{"compound": "Nd2O2(O2)", "space_group": "C2/m", "method": "r2SCAN meta-GGA", "high-frequency dielectric constant": 4.05, "lattice contribution to the static dielectric constant": 9.02, "n": 2.01, "birefringence": 0.083, "reflectance R (hν < Eg)": 0.113, "clamped-ion polarisability [Å³ per formula unit]": 10.5}
{"compound": "FrSiH3", "space_group": "Pnma", "method": "r2SCAN meta-GGA", "effective electron mass in the c direction [m0]": 0.63, "me* along b [m0]": 0.64, "me* along a [m0]": 0.68}
{"compound": "MoTe2 monolayer/In(101) interface", "method": "r2SCAN+rVV10", "unrelaxed separation energy per unit area [J/m^2]": 0.433, "interfacial spacing [angstrom]": 3.401, "WF of the contact [eV]": 3.923, "vacuum-level shift ΔE_vac upon sheet adsorption [eV]": 0.152}
{"compound": "Ti8GaSb2", "space_group": "C2/m", "method": "r2SCAN meta-GGA", "atomic volume [Å^3/atom]": 17.9}
{"compound": "CrPd6Ag", "space_group": "P4/mmm", "method": "r2SCAN meta-GGA", "maximum spin moment within an atomic sphere [μB]": 3.29}
{"compound": "AuCu2NiSn2", "space_group": "C2/m", "system": "(100) surface, 6.5 Å film", "method": "r2SCAN meta-GGA", "average nearest-neighbor distance [angstrom]": 2.581, "film thickness (nucleus to nucleus) [angstrom]": 4.176, "shortest interatomic distance [angstrom]": 2.477}
{"compound": "La3ZrIn12", "space_group": "P4/mmm", "method": "r2SCAN meta-GGA", "EFG Vzz (Zr) [×10²¹ V/m²]": -4.75, "asymmetry parameter η of the Zr EFG tensor": 0.00, "absolute value of the nuclear quadrupole coupling constant of zirconium [MHz]": 20.2, "maximum zirconium nuclear quadrupole resonance (NQR) frequency [MHz]": 6.07}
{"compound": "LaY4Sc", "space_group": "C2/m", "method": "r2SCAN meta-GGA", "electronic density of states at the Fermi level N(EF) [per eV per atom]": 1.17}